compound & space group & experiment & theory & result \\
\hline
Ni₂MnIn & Fm3̄m, no. 225 & - & r2SCAN & theoretical density 8.71 g/cm^3; E_hull (compound itself excluded from the hull) 49 meV/atom; atomization energy per atom 3.94 eV/atom; D(EF) 0.83 per eV per atom \\
MnV₂O₆ & I4̄2d, no. 122 & - & r2SCAN+U & theoretical density 2.00 g/cm^3 \\
W2Ni3Si & R-3m & - & r2SCAN & theoretical density 13.18 g/cm^3; E_hull (compound itself excluded from the hull) -19 meV/atom; atomization energy per atom 6.07 eV/atom; D(EF) 0.56 per eV per atom \\
YScSe₃ & P6₃/mmc, no. 194 & - & r2SCAN+rVV10 & theoretical density 4.45 g/cm^3; E_hull (compound itself excluded from the hull) 152 meV/atom; atomization energy per atom 5.27 eV/atom \\
ScB₃C₃ & Pm3̄n, no. 223 & - & PBE & theoretical density 3.57 g/cm^3; atomization energy per atom 6.57 eV/atom; D(EF) 0.29 per eV per atom \\
ordered W₀.₅Mo₀.₅Cl₃ & P3̄1m, no. 162 & - & r2SCAN+U+rVV10 & theoretical density 4.03 g/cm^3 \\
Cu₃BeI₅ & C222, no. 21 & - & r2SCAN+rVV10 & theoretical density 5.47 g/cm^3; E_hull (compound itself excluded from the hull) 23 meV/atom; atomization energy per atom 2.94 eV/atom \\
VMoO5 & P4/n & - & r2SCAN+U & theoretical density 4.10 g/cm^3; E_hull (compound itself excluded from the hull) 35 meV/atom \\
KCo₂TeO₆ & P6₃22, no. 182 & - & r2SCAN+rVV10 & theoretical density 4.43 g/cm^3; atomization energy per atom 4.45 eV/atom \\
Pd₄Au₃Hg & Im3̄m, no. 229 & - & PBE & theoretical density 14.87 g/cm^3; E_hull (compound itself excluded from the hull) -14 meV/atom; atomization energy per atom 3.15 eV/atom; D(EF) 0.28 per eV per atom \\
CrO & P4₂/m, no. 84 & - & r2SCAN+U & theoretical density 5.14 g/cm^3; E_hull (compound itself excluded from the hull) 149 meV/atom \\
Cs₂CrO₄ & P3̄m1, no. 164 & Cs2CrO4 (orthorhombic, Pnma): density = 4.237 g/cm³ (298 K) & PBE & theoretical density 3.82 g/cm^3; E_hull (compound itself excluded from the hull) 25 meV/atom; atomization energy per atom 4.61 eV/atom \\
FeO & C2/c, no. 15 & FeO (Fm-3m): density = 6 g/cm³ (300 K) & r2SCAN+U & theoretical density 5.67 g/cm^3 \\
Sr₈Fe₂As₂S₇ & C2/m, no. 12 & - & r2SCAN+rVV10 & theoretical density 4.07 g/cm^3; E_hull (compound itself excluded from the hull) 35 meV/atom; atomization energy per atom 4.76 eV/atom; D(EF) 0.14 per eV per atom \\
defect chalcopyrite HgGa2Te4 & I-4 & density = 6.481 g/cm³ (tetragonal defect chalcopyrite type, X-ray density) & r2SCAN+rVV10 & theoretical density 6.34 g/cm^3; E_hull (compound itself excluded from the hull) -24 meV/atom; atomization energy per atom 2.75 eV/atom \\
CrTe & P3̄m1, no. 164 & - & r2SCAN+rVV10 & theoretical density 5.13 g/cm^3; atomization energy per atom 3.31 eV/atom; D(EF) 0.417 per eV per atom \\